First-principles data

FeNi4Cu3 [No. 139] by r²SCAN => absorption of a small sphere in water (400 to 700 nm) 16 μm²/μm³, absorption of a small sphere in water (700 to 1350 nm) 3.9 μm²/μm³
HfTa2Nb2 [No. 166] by r²SCAN => absorption of a small sphere in water (400 to 700 nm) 18 μm²/μm³, absorption of a small sphere in water (700 to 1350 nm) 3.1 μm²/μm³
perovskite-type SmRh3B by r²SCAN => absorption of a small sphere in water (400 to 700 nm) 10 μm²/μm³, absorption of a small sphere in water (700 to 1350 nm) 3.6 μm²/μm³
MnAuAl2 [No. 123] by r²SCAN => absorption of a small sphere in water (400 to 700 nm) 14 μm²/μm³, absorption of a small sphere in water (700 to 1350 nm) 4.2 μm²/μm³
PtAgSb [F-43m] by r²SCAN => absorption of a small sphere in water (400 to 700 nm) 29 μm²/μm³, absorption of a small sphere in water (700 to 1350 nm) 3.1 μm²/μm³
HfCuAu [No. 107] by r²SCAN => absorption of a small sphere in water (400 to 700 nm) 13 μm²/μm³, absorption of a small sphere in water (700 to 1350 nm) 5.0 μm²/μm³
ThMgSi2 [No. 141] by r²SCAN => absorption of a small sphere in water (400 to 700 nm) 14 μm²/μm³, absorption of a small sphere in water (700 to 1350 nm) 5.0 μm²/μm³
Hf2ZrIrAu2Al3 [No. 38] by r²SCAN => absorption of a small sphere in water (400 to 700 nm) 14 μm²/μm³, absorption of a small sphere in water (700 to 1350 nm) 5.2 μm²/μm³
Nb2RhTe4 [No. 12] by r²SCAN => absorption of a small sphere in water (400 to 700 nm) 12 μm²/μm³, absorption of a small sphere in water (700 to 1350 nm) 5.6 μm²/μm³
Sc2MgCoC [No. 123] by r²SCAN => absorption of a small sphere in water (400 to 700 nm) 16 μm²/μm³, absorption of a small sphere in water (700 to 1350 nm) 6.8 μm²/μm³
La2AlSi2 [No. 127] by r²SCAN => absorption of a small sphere in water (400 to 700 nm) 13 μm²/μm³, absorption of a small sphere in water (700 to 1350 nm) 3.9 μm²/μm³
YNi4Zn8 [No. 139] by r²SCAN => absorption of a small sphere in water (400 to 700 nm) 16 μm²/μm³, absorption of a small sphere in water (700 to 1350 nm) 5.3 μm²/μm³
ScCuAl2 [No. 63] by r²SCAN => absorption of a small sphere in water (400 to 700 nm) 14 μm²/μm³, absorption of a small sphere in water (700 to 1350 nm) 4.0 μm²/μm³
Zr4AuGe [No. 124] by r²SCAN => absorption of a small sphere in water (400 to 700 nm) 18 μm²/μm³, absorption of a small sphere in water (700 to 1350 nm) 5.3 μm²/μm³
HfTaC2 [No. 123] by r²SCAN => absorption of a small sphere in water (400 to 700 nm) 17 μm²/μm³, absorption of a small sphere in water (700 to 1350 nm) 11 μm²/μm³
Y2Ni4SnGe3 [P-4m2] by r²SCAN => absorption of a small sphere in water (400 to 700 nm) 20 μm²/μm³, absorption of a small sphere in water (700 to 1350 nm) 7.1 μm²/μm³
LaAu9In2 [No. 166] by r²SCAN => absorption of a small sphere in water (400 to 700 nm) 20 μm²/μm³, absorption of a small sphere in water (700 to 1350 nm) 4.8 μm²/μm³
ScPd2Sb [Pmmn] by r²SCAN => absorption of a small sphere in water (400 to 700 nm) 14 μm²/μm³, absorption of a small sphere in water (700 to 1350 nm) 3.7 μm²/μm³
Zr2RhGe [No. 26] by r²SCAN => absorption of a small sphere in water (400 to 700 nm) 13 μm²/μm³, absorption of a small sphere in water (700 to 1350 nm) 4.0 μm²/μm³
PdPtSe4 [No. 10] by r2SCAN+rVV10 => absorption of a small sphere in water (400 to 700 nm) 13 μm²/μm³, absorption of a small sphere in water (700 to 1350 nm) 4.4 μm²/μm³
Ti2Nb6Pt [C2/m] by r²SCAN => absorption of a small sphere in water (400 to 700 nm) 12 μm²/μm³, absorption of a small sphere in water (700 to 1350 nm) 3.1 μm²/μm³
In2GaSn [No. 123] by r²SCAN => absorption of a small sphere in water (400 to 700 nm) 3.8 μm²/μm³, absorption of a small sphere in water (700 to 1350 nm) 1.3 μm²/μm³
Zr12InSn3 [P4/mmm] by r²SCAN => absorption of a small sphere in water (400 to 700 nm) 16 μm²/μm³, absorption of a small sphere in water (700 to 1350 nm) 4.6 μm²/μm³
Mo3P2 [No. 62] by r²SCAN => absorption of a small sphere in water (400 to 700 nm) 9.6 μm²/μm³, absorption of a small sphere in water (700 to 1350 nm) 4.2 μm²/μm³
LaGa3 [P63/mmc] by r²SCAN => absorption of a small sphere in water (400 to 700 nm) 14 μm²/μm³, absorption of a small sphere in water (700 to 1350 nm) 3.0 μm²/μm³
SrRuIrGe2 [No. 119] by r²SCAN => absorption of a small sphere in water (400 to 700 nm) 15 μm²/μm³, absorption of a small sphere in water (700 to 1350 nm) 7.1 μm²/μm³
TaV5C4 [C2/m] by r²SCAN => absorption of a small sphere in water (400 to 700 nm) 13 μm²/μm³, absorption of a small sphere in water (700 to 1350 nm) 4.6 μm²/μm³
BaPd3Ge [Imma] by r²SCAN => absorption of a small sphere in water (400 to 700 nm) 18 μm²/μm³, absorption of a small sphere in water (700 to 1350 nm) 7.0 μm²/μm³
HoCd3 [No. 63] by r²SCAN => absorption of a small sphere in water (400 to 700 nm) 19 μm²/μm³, absorption of a small sphere in water (700 to 1350 nm) 5.1 μm²/μm³
Mg4RuPtGe2 [P-6m2] by r²SCAN => absorption of a small sphere in water (400 to 700 nm) 17 μm²/μm³, absorption of a small sphere in water (700 to 1350 nm) 4.7 μm²/μm³
Ca5PdAg2 [No. 55] by r²SCAN => absorption of a small sphere in water (400 to 700 nm) 49 μm²/μm³, absorption of a small sphere in water (700 to 1350 nm) 5.1 μm²/μm³
V2Ru3Pd3 [No. 47] by r²SCAN => absorption of a small sphere in water (400 to 700 nm) 6.5 μm²/μm³, absorption of a small sphere in water (700 to 1350 nm) 2.1 μm²/μm³